DFT results

Task: estimate the r2SCAN+rVV10 result for magnesium zirconium oxide glass (Zr/(Mg+Zr) = 0.5) (remark: a learned potential made the glass).
Answer: mass per unit volume 4.54 g/cc

Q: What does r2SCAN+U+rVV10 give for V₃OF₁₁ (space group P1, triclinic)?
A: The theoretical density is 3.45 g/cc.

Task: estimate the HSE06 hybrid DFT result for magnesium gallium selenide (MgGa₂Se₄) (space group P4̄2m, tetragonal).
Answer: theoretical density 4.469 g/cc, average distance from each atom to its closest neighbor 2.451 angstrom, a 5.487 angstrom, cell length c 5.920 angstrom and mean interatomic distance between gallium and its 4 nearest neighbouring atoms 2.431 angstrom

Q: What does r2SCAN meta-GGA give for Fe5Al2 (space group R-3m)?
A: The theoretical density is 6.49 g/cc.